## wurtzite GaP (P63mc)
DFT-r2SCAN results
unit cell volume: 80.89 Å³
number of atoms in the cell: 4

## hexagonal yttrium gold germanide (YAuGe) (P63mc)
vdW-DF3-opt2 results
unit-cell volume: 124.3 Å³
number of atoms in the cell: 6
volume per atom: 20.71 Å³